Calculated properties

1. rock-salt TaC in Fm-3m, #225: anisotropic Eliashberg theory in PBEsol, with spin-orbit coupling Tc within anisotropic Migdal-Eliashberg theory (SOC included) 8.1 K